Simulation summary

Q: What does r2SCANh, of the electrons alone, at long wavelengths give for Ba3V4O13 [C2/c, No. 15]?
A: The birefringence is 0.048 and the refractive index is 1.790.

Q: What does HSEsol, of the electrons alone, at long wavelengths give for MgAuSeI [Pmc21, No. 26]?
A: The birefringence is 0.281 and the refractive index is 2.068.

Task: estimate the r2SCAN, of the electrons alone, at long wavelengths result for TlBiTe2 (thallium bismuth ditelluride) [P63/mmc, No. 194].
Answer: birefringence 0.046 and refractive index 4.564

Task: estimate the r2SCAN, of the electrons alone, at long wavelengths result for ScInS3 [I41/amd, No. 141].
Answer: birefringence 0.018 and refractive index 2.517

Q: What does r2SCANh, of the electrons alone, at long wavelengths give for TiPoO4 [P21, No. 4]?
A: The birefringence is 0.195 and the refractive index is 2.491.

Task: estimate the HSE06, of the electrons alone, at long wavelengths result for Bi12SiO20 (bismuth silicon oxide) [I23, No. 197].
Answer: birefringence 0.000 and refractive index 2.288
Experimentally, it has a refractive index of 2.54 (single crystal, at 633 nm).

Task: estimate the r2SCAN, of the electrons alone, at long wavelengths result for Si17C18 [Cm, No. 8].
Answer: birefringence 0.035 and refractive index 2.578